DFT results

Crystal  Symmetry  Method  Result
IrCa6Sb2  P-62m, No. 189  r2SCAN+rVV10  unit-cell volume (Z = 1) 259.1 Å³
MnCl2  P-3m1  r2SCAN+rVV10  unit-cell volume 67.32 Å³; number of formula units Z 1
pyrite FeS2  Pa-3  PBEsol  unit-cell volume 151.3 Å³; number of formula units Z 4; volume per atom 12.60 Å³
InGaAl2As2Sb2  P2  r2SCAN  unit-cell volume 218.3 Å³; number of formula units Z 1